Simulation summary

| formula | symmetry | functional | result |
|---|---|---|---|
| K2AuF | R-3m, #166 | vdW-DF2 | cell volume V (hexagonal axes) 339.8 Å³; number of formula units Z 3; volume per atom 28.31 Å³ |
| PbCuO2 | Imma, #74 | r2SCAN+rVV10 | cell volume (Z = 4) 222.9 Å³; volume per atom 13.93 Å³ |